Calculations on GdGa in #63 with PBEsol yield a current-weighted MFP at 300 K of 2.9 nm and a spin polarisation of the current towards the majority spin of 23 %. With PBEsol, we obtain for ZrFe$_{6}$Ge$_{6}$ in #191 a current-weighted MFP at 300 K of 2.1 nm and an absolute value of the transport spin polarization of 0.0 %. With PBEsol, we obtain for NiIr$_{7}$ in #225 a current-weighted MFP at 300 K of 6.0 nm and a spin polarisation of the current towards the majority spin of -1 %. Calculations on FeCo3 in Fm-3m with PBEsol yield a current-weighted MFP at 300 K of 39 nm and a spin polarisation of the current towards the majority spin of 91 %.